Ga2Al4AsP5 in P1, triclinic / GFN1-xTB (tight binding) / cell volume V (Z = 1): 261.1 Å³
Ti2GeSi in P21/m / r2SCAN meta-GGA / cell volume V: 122.7 Å³ / number of formula units Z: 2
CeRh3B in Pm-3m / DFT (PBEsol) / cell volume V: 72.92 Å³ / number of formula units Z: 1
Mo2WSnO8 in C2/m, monoclinic / r2SCAN meta-GGA / cell volume V: 542.4 Å³ / number of atoms in the cell: 48
Ga2Cu2MgS5 in Cm, monoclinic / PET-OMat-S (machine-learned potential) / cell volume V: 397.3 Å³ / number of formula units Z: 2
TlCuBr5 in C2/c / r2SCAN+U+rVV10 / cell volume V (28 atoms): 898.2 Å³
Sn2Ge3Se5 in C2/m, monoclinic / PET-OMat-S (machine-learned potential) / cell volume V: 496.6 Å³ / number of formula units Z: 2
ZnZrSi in P-6m2, hexagonal / PET-OMAD-S (machine-learned potential) / cell volume V (3 atoms): 48.55 Å³ / volume per atom: 16.18 Å³
Li12O5(O2) in Pmmm / r2SCAN meta-GGA / cell volume V: 157.3 Å³ / number of formula units Z: 1
zinc-blende ZnS in F-43m / r2SCAN meta-GGA / cell volume V (Z = 4): 156.6 Å³
Tl2Bi2MnSe5 in R-3m / r2SCAN+rVV10 / cell volume V (hexagonal axes): 834.6 Å³ / number of atoms in the cell: 30
HgCdZn2TeSe3 in Cm, monoclinic / DFT (PBEsol) / cell volume V: 427.0 Å³ / number of formula units Z: 2 / volume per atom: 26.69 Å³